a-SnZnWOx (Sn:Zn:W = 48:34:18) by r2SCAN+rVV10 (remark: a learned potential made the glass) => electronic dielectric constant 4.10, static dielectric constant (electronic + ionic) 14.8
a-TaTiNbOx (Ta:Ti:Nb = 50:30:20) by r2SCAN+rVV10 (remark: a learned potential made the glass) => electronic dielectric constant 4.63, static dielectric constant (electronic + ionic) 23.0
a-Ge–Se (12 at.% Ge and 88 at.% Se) by r2SCAN+rVV10 (remark: a learned potential made the glass) => electronic dielectric constant 6.78, static dielectric constant (electronic + ionic) 8.40
a-TiHfLaOx (Ti:Hf:La = 50:25:25) by r2SCAN+rVV10 (remark: a learned potential made the glass) => electronic dielectric constant 4.69, static dielectric constant (electronic + ionic) 23.6
amorphous zirconium titanium oxide (Ti/(Zr+Ti) = 0.39) by r2SCAN+rVV10 (remark: a learned potential made the glass) => electronic dielectric constant 5.16, static dielectric constant (electronic + ionic) 26.6
a-ZrYTiOx (Zr:Y:Ti = 59:21:20) by r2SCAN+rVV10 (remark: a learned potential made the glass) => electronic dielectric constant 4.75, static dielectric constant (electronic + ionic) 25.1
a-ZrLaTiSiOx (Zr:La:Ti:Si = 53:26:12:9) by r2SCAN+rVV10 (remark: a learned potential made the glass) => electronic dielectric constant 4.36, static dielectric constant (electronic + ionic) 23.7